DFT results

C<sub>18</sub>H<sub>12</sub>MnN<sub>2</sub>O<sub>4</sub> [P-1] by r²SCAN+rVV10 => volume 10.6 Å³/atom